At the r²SCAN level, GdRh₅ (space group No. 191) shows a spectral width of the hyperbolic regime of 0.00 eV and an average interband ε₂ between 800 and 2500 nm of 59.
At the HSE06+BSE level, ZrSiO4 (space group P4/nbm) shows a ground-state direct-exciton binding energy of 0.789 eV, an optical gap (lowest bright exciton) of 4.527 eV and a BSE refractive index at 589 nm of 2.054. Experimentally, ZrSiO4 (zircon, I41/amd) has a refractive index of 1.92 (visible light).
At the r²SCAN level, Ga₂MnRh₄V (space group No. 123) shows a worst-axis ρ_0λ of 39.7 ×10⁻¹⁶ Ω m² and a spin polarization of the current of 50 %.
According to M11-L, SrAg2S2 (space group I41/amd) has a theoretical min. direct gap of 2.426 eV.
At the r²SCAN level, BaAuIn2Sn (space group Imm2) shows an average net Bader charge per Ba atom of 1.29 e, an average net Bader charge per Au atom of -1.12 e, an average net Bader charge per In atom of -0.03 e and an average net Bader charge per Sn atom of -0.11 e.
According to r²SCAN, In₂Mg₂Sn₃ (space group No. 65) has an imaginary dielectric function ε_2 (interband only) at 3 eV of 7.1 and an imaginary dielectric function ε_2 (interband only) at 5 eV of 1.7.
At the HSE level, HfInZr (space group No. 129) (-3.6% (110) biaxial strain) shows a softest optical mode frequency at q = 0 (negative if unstable) of 74.24 cm⁻¹.
According to r²SCAN, C₃FLa₂NaO₉ (space group No. 187) (at T = 300 K) has a κ_ph ∥ a of 2.4 W/m·K and a lattice contribution to the b-axis thermal conductivity of 2.4 W/m·K.